| Compound | Space group | System | Method | Remark | Result | observed |
|---|---|---|---|---|---|---|
| La2YMoO6 | P1 | - | WC | not the ground state | net spin moment 0.3 Bohr magnetons per atom | - |
| orthorhombic magnesium platinum silicide Mg<sub>8</sub>Pt<sub>2</sub>Si | No. 71 | - | DFT (r2SCAN) | - | zz component of the Si electric-field-gradient tensor in its principal axis system -2.05 ×10²¹ V/m²; η of the EFG at Si 0.82 | - |
| trigonal intermetallic Pd<sub>2</sub>Pt<sub>3</sub>Cu | No. 164 | - | DFT (r2SCAN) | - | bulk modulus 215 GPa | - |
| monoclinic Cu<sub>2</sub>Al<sub>6</sub>O<sub>5</sub>(BO<sub>3</sub>)<sub>4</sub> | No. 8 | - | DFT (r2SCAN) | - | mean on-site force constant Φ<sub>ii</sub> of Cu 222 N/m; mean on-site force constant Φ<sub>ii</sub> of Al 353 N/m; mean on-site force constant Φ<sub>ii</sub> of B 648 N/m; mean on-site force constant Φ<sub>ii</sub> of O 364 N/m | - |
| NiHfS3 | Pnma | - | r2SCAN+rVV10 | - | mean atomic volume 19 Å³/atom | - |
| monoclinic Ce<sub>2</sub>Sm<sub>2</sub>C<sub>2</sub>I<sub>2</sub>Br<sub>3</sub> | No. 12 | - | r2SCAN+rVV10 | - | C 2p orbital occupancy per atom 3.1; band center ε_2p − E<sub>F</sub> of occupied C states -4.06 eV; I 5p orbital occupancy per atom 5.2; band center ε_5p − E<sub>F</sub> of occupied I states -4.87 eV; Br 4p orbital occupancy per atom 5.3; band center ε_4p − E<sub>F</sub> of occupied Br states -5.26 eV | - |
| rhombohedral ordered In<sub>0.5</sub>Ga<sub>0.5</sub>F<sub>3</sub> | No. 148 | electrons | r2SCAN + spin-orbit coupling | - | (PF/τ)_max (300 K) 3.0 ×10¹⁰ W/(m K² s); (PF/τ)_max (600 K) 8.4 ×10¹⁰ W/(m K² s); (PF/τ)_max (900 K) 15 ×10¹⁰ W/(m K² s) | - |
| trigonal thallium mercury zinc fluoride Tl<sub>3</sub>Hg<sub>2</sub>ZnF<sub>9</sub> | No. 164 | - | DFT (r2SCAN) | - | hole effective mass in the ab plane 1.0 m0; effective mass of holes in the c direction 1.1 m0 | - |
| orthorhombic intermetallic MnRh<sub>6</sub>Zn<sub>5</sub> | No. 65 | - | DFT (r2SCAN) | - | shear modulus G 84.4 GPa; Young's modulus (Y) 221 GPa; Poisson's ratio 0.31; ρ 10.4 g/cm3; bulk modulus 192 GPa; Ranganathan–Ostoja-Starzewski anisotropy index 0.82 | - |
| Zr3Mn6P5 | Pmmn | - | DFT (r2SCAN) | - | ⟨q<sub>Bader</sub>⟩(Zr) 1.60 e; ⟨q<sub>Bader</sub>⟩(Mn) 0.35 e; ⟨q<sub>Bader</sub>⟩(P) -1.38 e | - |
| orthorhombic rubidium americium chloride Rb<sub>2</sub>AmCl<sub>5</sub> | No. 62 | - | r2SCAN+rVV10 | - | absolute local spin moment on Am including SOC 5.57 μB; total spin moment M<sub>spin</sub> with spin–orbit coupling (SOC) 5.83 μB per formula unit | - |
| cubic Si<sub>3</sub>As<sub>4</sub> | No. 215 | - | DFT (r2SCAN) | - | shear modulus G 46 GPa; Young's modulus (Y) 113 GPa | - |
| tetragonal Cs<sub>2</sub>MgGeS<sub>4</sub> | No. 121 | - | DFT (PBEsol) | - | Debye temperature from elastic constants 199.4 K | - |
| rhombohedral intermetallic K<sub>5</sub>AuBi<sub>2</sub> | No. 166 | - | DFT (PBEsol) | - | shear modulus (VRH average) 5.30 GPa; modulus of elasticity (Hill average) 14.30 GPa; C<sub>11</sub> 29.09 GPa; C<sub>12</sub> 13.76 GPa; C<sub>13</sub> 3.97 GPa | - |
| P63/mmc Ti2AlC(0001) on Pm-3m HfIr3(110) | - | - | r2SCAN+rVV10 | - | separation work 5.77 J m-2; minimum interfacial distance 2.37 Å; CPD 0.08 eV | - |
| Mg2CrV3S8 | R-3m | - | r2SCAN shifted to the HSE06 gap | - | n<sub>o</sub>(589 nm) 3.29; refractive index n<sub>c</sub> at 589 nm 2.81 | - |
| orthorhombic intermetallic ScMgRu | No. 63 | - | DFT (r2SCAN) | - | zz component of the Sc electric-field-gradient tensor in its principal axis system 2.01 ×10²¹ V/m²; η of the EFG at Sc 0.69; Sc quadrupolar coupling constant C<sub>Q</sub> (absolute value) 10.7 MHz; highest-frequency Sc NQR line 2.17 MHz; zz component of the Mg electric-field-gradient tensor in its principal axis system 0.93 ×10²¹ V/m²; η of the EFG at Mg 0.96 | - |
| rhombohedral intermetallic Er<sub>3</sub>Pt<sub>4</sub> | No. 148 | - | DFT (r2SCAN) | - | L* value 79; CIE a* -2; CIELAB b* 5; chroma in the CIE L*a*b* colour space 6 | - |
| SrPd2In2 | I4/mmm | - | DFT (r2SCAN) | - | zz component of the Sr electric-field-gradient tensor in its principal axis system 0.49 ×10²¹ V/m²; η of the EFG at Sr 0.00; Sr quadrupolar coupling constant C<sub>Q</sub> (absolute value) 3.62 MHz; highest-frequency Sr NQR line 0.603 MHz | - |
| tetragonal intermetallic HfPtNi<sub>2</sub> | No. 123 | using the HfPtPd<sub>2</sub> cell parameters | SevenNet-0 (machine-learned potential) | - | min. optical phonon freq. at Γ (imag. as negative) 59.27 cm-1 | - |
| monoclinic sodium titanium vanadium sulfide NaTiVS<sub>4</sub> | No. 8 | - | DFT (r2SCAN) | - | electron effective mass at 2° from the c axis 0.51 m0; effective electron mass in the b direction 1.2 m0; electron eff. mass (2° off the (100) normal) 5.7 m0 | - |
| zinc selenide ZnSe | - | - | vdW-DF2 | - | formation enthalpy -0.7 eV per atom | formation enthalpy = -163.2 kJ/mol (zincblende, 300 K) |
| tetragonal intermetallic RhBi<sub>4</sub> | No. 125 | - | r2SCAN+rVV10 | - | compression modulus 68 GPa | - |
| orthorhombic Zr<sub>6</sub>C<sub>4</sub>Sb | No. 63 | - | DFT (r2SCAN) | - | g(E<sub>F</sub>) 0.19 per eV per atom | - |
| monoclinic sodium chromium tin selenide NaCrSnSe<sub>4</sub> | No. 6 | - | r2SCAN+rVV10 | - | theoretical band gap 0.6 eV | - |
| Gd3NiSi2 | Pnma | - | DFT (r2SCAN) | - | volume-normalised absorption cross-section of a small spherical particle in water over 400–700 nm 16 μm²/μm³; volume-normalised absorption cross-section of a small spherical particle in water over 700–1350 nm 5.7 μm²/μm³ | - |
| monoclinic SnGeS<sub>3</sub> | No. 14 | H at an interstitial site (H<sub>i</sub>), in the growth regime where the defect forms most readily | r2SCAN+rVV10 with HSE06 band edges | - | formation energy (E<sub>F</sub> = E<sub>g</sub>/2) 1.51 eV | - |
| orthorhombic nickel indium tin antimonide Ni<sub>6</sub>In<sub>2</sub>Sn<sub>3</sub>Sb | No. 25 | - | hybrid DFT (HSE06) | - | DOS within ~0.4 eV of E<sub>F</sub> 0.393 states/eV per atom | - |
| Co<sub>2</sub>Si(001) [Pnma]/HfS<sub>2</sub>(0001) [P-3m1] | - | - | r2SCAN+rVV10 | - | minimum interfacial distance 2.19 Å; potential step due to the interface dipole -0.44 eV | - |
| MgO | P63/mmc | - | DFT (r2SCAN) | - | highest phonon frequency ω<sub>max</sub> 719 cm-1; average phonon frequency 398 cm-1; first-moment Debye temperature 763 K; largest phonon band gap 0 cm-1; energy of zero-point lattice vibrations 74.0 meV atom⁻¹; isochoric specific heat capacity (298 K) 0.912 J g⁻¹ K⁻¹ | MgO (Fm-3m): Debye temperature = 945 K (300 K, from elastic constants) |
| tetragonal lanthanum magnesium germanide LaMg<sub>4</sub>Ge<sub>2</sub> | No. 136 | - | DFT (r2SCAN) | - | imaginary dielectric function ε<sub>2</sub> (interband only) at 3 eV 15; imaginary dielectric function ε<sub>2</sub> (interband only) at 5 eV 6.2 | - |
| monoclinic iridium telluride IrTe<sub>5</sub> | No. 12 | - | DFT (PBEsol) | - | mean atomic volume 28 Å³/atom | - |